DFT results

Ge$_{2}$Bi$_{2}$S$_{5}$ (Cm) was studied in GW (G0W0 from r²SCAN), where its theoretical band gap equals 1.0 eV.